DFT results

CsS$_{2}$ (I4/mmm, no. 139); DFT (LDA); volume of the unit cell (Z = 2) 187.0 Å³
GaHgNi$_{3}$S$_{2}$ (R$\bar{3}$m, no. 166); DFT (r2SCAN); volume of the unit cell (hexagonal axes, 21 atoms) 323.8 Å³; volume per atom 15.42 Å³
TmPtScO5 (Pbam); DFT (r2SCAN); volume of the unit cell 368.3 Å³; number of formula units Z 4
nitrogen oxychloride (NOCl) (Pnma, no. 62); r2SCAN+D4; volume of the unit cell 222.0 Å³; number of atoms in the cell 12; volume per atom 18.50 Å³
KMn4NCl6 (P-421m); r2SCAN+U; volume of the unit cell (Z = 2) 602.2 Å³
Al$_{2}$FeNi (P4/mmm, no. 123); DFT (r2SCAN); volume of the unit cell (4 atoms) 46.30 Å³; volume per atom 11.58 Å³
AgNbP$_{2}$ (R$\bar{3}$m, no. 166); DFT (PBEsol); volume of the unit cell (hexagonal axes) 197.0 Å³; number of formula units Z 3
O$_{10}$Si$_{3}$SrY$_{2}$ (P$\bar{1}$, no. 2); DFT (r2SCAN); volume of the unit cell (32 atoms) 411.8 Å³
Hg$_{9}$Li (Pmmm, no. 47); DFT (PBEsol); volume of the unit cell (Z = 1) 224.9 Å³
Cu2Sb-type manganese aluminum germanide (P4/nmm, no. 129); r2SCAN+rVV10; volume of the unit cell 88.26 Å³; number of atoms in the cell 6
C12A7 (Ca$_{12}$Al$_{14}$O$_{33}$) (I$\bar{4}$, no. 82); r2SCAN+D4; volume of the unit cell (Z = 2) 1703 Å³
ZrTi2B6 (R-3m); DFT (PBEsol); volume of the unit cell (hexagonal axes, 27 atoms) 243.0 Å³
Al$_{2}$Hf$_{2}$O$_{7}$ (C2/m, no. 12); hybrid DFT (HSE06); volume of the unit cell (Z = 2) 272.9 Å³
In$_{4}$Mg$_{2}$S$_{7}$Se (P$\bar{1}$, no. 2); r2SCAN+rVV10; volume of the unit cell 628.0 Å³; number of atoms in the cell 28
In$_{2}$Li$_{2}$S$_{3}$Se (C2, no. 5); DFT (LDA); volume of the unit cell 358.1 Å³; number of atoms in the cell 16
C$_{3}$Hf$_{2}$NV$_{2}$ (R$\bar{3}$m, no. 166); r2SCAN+SOC; volume of the unit cell (hexagonal axes, Z = 3) 252.4 Å³
BeCu$_{4}$S$_{5}$ (R3m, no. 160); DFT (r2SCAN); volume of the unit cell (hexagonal axes, 30 atoms) 499.9 Å³
CaSnO3 (R-3); DFT (LDA); volume of the unit cell (hexagonal axes, Z = 6) 388.8 Å³
Mg3Co2Cu (Cmmm); DFT (r2SCAN); volume of the unit cell 166.2 Å³; number of atoms in the cell 12
W3Ti (Pmm2); GAM; volume of the unit cell (Z = 2) 129.2 Å³
Cl$_{4}$Rb$_{2}$Sn (C2/m, no. 12); BEEF-vdW; volume of the unit cell 479.6 Å³; number of formula units Z 2; volume per atom 34.25 Å³
Al4GeC4 (P63mc); hybrid DFT (HSE06); volume of the unit cell 207.7 Å³; number of formula units Z 2
C$_{2}$N$_{4}$Ta$_{3}$Ti$_{3}$ (P3m1, no. 156); DFT (r2SCAN); volume of the unit cell 123.4 Å³; number of atoms in the cell 12
Er2BiTe (R-3m); hybrid DFT (HSE06); volume of the unit cell (hexagonal axes) 355.0 Å³; number of formula units Z 3